orthorhombic Ga3Mg2Zn5 in Ibam by DFT-r2SCAN → states at the Fermi level 0.20 per eV per atom
monoclinic LuN12W4Y3 in C2 by SevenNet-l3i5 (machine-learned potential) → shear modulus (Hill average) 37.55 GPa, Young's modulus (Hill average) 98.92 GPa, highest zone-centre vibration of the computed cell 960.1 cm⁻¹, energy of mixing from YWN3 and LuWN3 in the C2/c structure -2.830 meV/atom, Poisson's ratio (Hill average) 0.317, longitudinal speed of sound in a polycrystal 4.442 km/s
monoclinic Cl6Cs2GeLi2 in C2/m by r2SCAN+rVV10 → formation energy -1.8 eV/atom
orthorhombic GaLa2NiSi2 in Imm2 by DFT-r2SCAN → permittivity at 633 nm (ε1) 5.8, permittivity at 633 nm (ε2) 16
orthorhombic Au3Sr in Pnma by DFT-r2SCAN → mean Bader basin volume (Sr) 18.7 Å³, mean Bader basin volume (Au) 24.4 Å³
orthorhombic Al5Fe in Pmma by DFT-r2SCAN → plasma frequency 3.54 eV, rms Fermi velocity 4.86 ×10⁵ m/s, resistivity times mean free path 21.1 ×10⁻¹⁶ Ω m², lowest plasma frequency 2.51 eV, highest plasma frequency 4.46 eV, resistivity times mean free path along best axis 14.2 ×10⁻¹⁶ Ω m²
tetragonal La2Mo3O12 in P-42_1m by DFT-r2SCAN → mean electron effective mass 2.70 m_e
tetragonal LiPSr in P4/nmm by DFT-PBEsol (remark: without LO-TO splitting) → highest zone-center phonon frequency 414 cm-1
Ca2AgAs in Fm-3m by DFT-PBEsol (remark: without LO-TO splitting) → highest zone-center phonon frequency 188 cm-1
monoclinic MnSbSe4 in C2/m by r2SCAN+rVV10 → elastic constant (C11) 34.8 GPa, elastic constant (C12) 15.6 GPa, elastic constant (C13) 21.3 GPa, elastic constant (C22) 105 GPa, elastic constant (C23) 28.4 GPa, elastic constant (C33) 104 GPa
monoclinic Bi4O12Ti3 in Pc, positive charge carriers (holes) by HSE06 with spin–orbit coupling → highest power factor over relaxation time (300 K) 8.1 ×10¹⁰ W/(m K² s), highest power factor over relaxation time (600 K) 10 ×10¹⁰ W/(m K² s), highest power factor over relaxation time (900 K) 12 ×10¹⁰ W/(m K² s)
monoclinic Br2Po2Th in C2/m by DFT-PBEsol → bulk modulus 25 GPa
monolayer ZrNCl on Ni(110) by r2SCAN+rVV10 → unrelaxed work of separation 0.747 J/m², spacing 2.239 Å, work function of the contact 4.362 eV, change of vacuum level on adding the sheet 0.247 eV
tetragonal As2LaNi in I-4m2 by DFT-r2SCAN → nearest neighbours (Ni–As) 2.34 Å, nearest neighbours (La–Ni) 3.17 Å
cubic Ca6O8Ru in Fm-3m by DFT-r2SCAN → quadrupole coupling size (Ru) 190 MHz, highest NQR line (Ru) 57.1 MHz
trigonal Ba3K2O15Ta2W2 in P-3m1 by DFT-r2SCAN → shear modulus 48 GPa, Young's modulus 121 GPa